DFT results

Q: What does r²SCAN+rVV10 give for SrCuSb (P-6m2)?
A: The interband ε2 (3 eV) is 10 and the interband ε2 (5 eV) is 6.6.

Q: What does r2SCAN give for Sc6IrCu5 (Cmmm)?
A: The interband ε2 (3 eV) is 8.1 and the interband ε2 (5 eV) is 10.

Task: estimate the r2SCAN result for Au3La4Ni (Pmm2).
Answer: interband ε2 (3 eV) 8.0 and interband ε2 (5 eV) 5.6

Q: What does r2SCAN give for Au3Co2Zr3 (P-62m)?
A: The interband ε2 (0.5 eV) is 70, the interband ε2 (0.75 eV) is 42, the interband ε2 (1 eV) is 36, the interband ε2 (1.25 eV) is 34, the interband ε2 (1.5 eV) is 30 and the interband ε2 (2 eV) is 21.

Q: What does r²SCAN+rVV10 give for LiSn2SbTe4 (P2/m)?
A: The interband ε2 (0.5 eV) is 35, the interband ε2 (0.75 eV) is 44, the interband ε2 (1 eV) is 66, the interband ε2 (1.25 eV) is 58, the interband ε2 (1.5 eV) is 45 and the interband ε2 (2 eV) is 26.

Task: estimate the r2SCAN result for CoGa5Ti (P4/mmm).
Answer: interband ε2 (3 eV) 21 and interband ε2 (5 eV) 15

Task: estimate the r2SCAN result for Ba2InAl7 (P-4m2).
Answer: interband ε2 (3 eV) 17 and interband ε2 (5 eV) 4.2

Task: estimate the r2SCAN result for Al4Rh2Zr5 (Pbam).
Answer: interband ε2 (0.5 eV) 67, interband ε2 (0.75 eV) 52, interband ε2 (1 eV) 43, interband ε2 (1.25 eV) 36, interband ε2 (1.5 eV) 32 and interband ε2 (2 eV) 24

Task: estimate the r2SCAN result for PS4Sc8Se3 (R-3m).
Answer: interband ε2 (3 eV) 3.0 and interband ε2 (5 eV) 8.3

Q: What does r2SCAN give for CuInMg6 (I4/mmm)?
A: The interband ε2 (0.5 eV) is 103, the interband ε2 (0.75 eV) is 86, the interband ε2 (1 eV) is 51, the interband ε2 (1.25 eV) is 27, the interband ε2 (1.5 eV) is 27 and the interband ε2 (2 eV) is 13.

Task: estimate the r2SCAN result for BaCu3Si2 (C2/m).
Answer: interband ε2 (3 eV) 11 and interband ε2 (5 eV) 7.2

Task: estimate the r2SCAN result for FPRhSr (P4/nmm).
Answer: interband ε2 (3 eV) 6.8 and interband ε2 (5 eV) 3.3

Task: estimate the r2SCAN result for Ga5PtY (P4/mmm).
Answer: interband ε2 (3 eV) 16 and interband ε2 (5 eV) 9.3

Q: What does r2SCAN give for IrLa2Ni (P21/m)?
A: The interband ε2 (3 eV) is 14 and the interband ε2 (5 eV) is 7.8.

Task: estimate the r2SCAN result for Ag3GaGe4Sr2 (P-4m2).
Answer: interband ε2 (0.5 eV) 53, interband ε2 (0.75 eV) 28, interband ε2 (1 eV) 19, interband ε2 (1.25 eV) 13, interband ε2 (1.5 eV) 12 and interband ε2 (2 eV) 16

Task: estimate the r2SCAN result for Ca2IrPtGe4 (Amm2).
Answer: interband ε2 (3 eV) 11 and interband ε2 (5 eV) 7.9

Task: estimate the r2SCAN result for ScCuSn2 (Cmcm).
Answer: interband ε2 (3 eV) 15 and interband ε2 (5 eV) 8.5

Task: estimate the r2SCAN result for DyMn2Si2 (I4/mmm).
Answer: interband ε2 (3 eV) 13 and interband ε2 (5 eV) 8.0

Q: What does r2SCAN give for V2CrAl (P4/mmm)?
A: The interband ε2 (0.5 eV) is 36, the interband ε2 (0.75 eV) is 24, the interband ε2 (1 eV) is 22, the interband ε2 (1.25 eV) is 21, the interband ε2 (1.5 eV) is 20 and the interband ε2 (2 eV) is 36.

Task: estimate the r2SCAN result for MoZn3 (Cmmm).
Answer: interband ε2 (0.5 eV) 54, interband ε2 (0.75 eV) 39, interband ε2 (1 eV) 32, interband ε2 (1.25 eV) 35, interband ε2 (1.5 eV) 24 and interband ε2 (2 eV) 21

Q: What does r2SCAN give for As4Cu3La2Pt (P-4m2)?
A: The interband ε2 (0.5 eV) is 44, the interband ε2 (0.75 eV) is 28, the interband ε2 (1 eV) is 17, the interband ε2 (1.25 eV) is 15, the interband ε2 (1.5 eV) is 18 and the interband ε2 (2 eV) is 21.

Q: What does r2SCAN give for AlAuPdPt (P4mm)?
A: The interband ε2 (3 eV) is 8.4 and the interband ε2 (5 eV) is 5.9.

Q: What does r2SCAN give for Hf2Ni3Zn2 (R-3m)?
A: The interband ε2 (0.5 eV) is 47, the interband ε2 (0.75 eV) is 43, the interband ε2 (1 eV) is 37, the interband ε2 (1.25 eV) is 29, the interband ε2 (1.5 eV) is 29 and the interband ε2 (2 eV) is 21.

Task: estimate the r2SCAN result for Ge4Ir2Ni (C2/m).
Answer: interband ε2 (0.5 eV) 25, interband ε2 (0.75 eV) 22, interband ε2 (1 eV) 26, interband ε2 (1.25 eV) 22, interband ε2 (1.5 eV) 21 and interband ε2 (2 eV) 20